| Crystal | Space group | Theory | Remark | Result |
|---|---|---|---|---|
| Cu3Ga7 | No. 229 | r2SCAN | metallic, and in good metals electrons carry most of the heat | bulk-to-shear modulus ratio 3.23; speed of sound (longitudinal) 4.14 km/s; transverse acoustic velocity 1.94 km/s; mean acoustic wave velocity 2.18 km/s; Debye temperature 259 K; minimum phonon thermal conductivity 0.71 W m⁻¹ K⁻¹ |
| In5Ge | No. 65 | r2SCAN+rVV10 | with most of the surface rearranged | particle elongation (Gibbs–Wulff construction) 1.06; equilibrium crystal shape (ECS) flatness 1.05; area-averaged γ of the equilibrium crystal shape (ECS) 0.458 J m-2; energy of formation of a 5 nm nanocrystal 0.190 eV/atom |
| ordered Hg0.25Cd0.75O | No. 31 | r2SCAN | - | interband contribution to ε2 at 3 eV 2.2; interband contribution to ε2 at 5 eV 2.1 |
| Y2Co4In3 | No. 164 | r2SCAN | - | unit-cell edge length a 4.654 angstrom; unit-cell edge length c 8.677 angstrom; crystal density 7.732 g/cm³; mean nearest-neighbour distance 2.640 angstrom |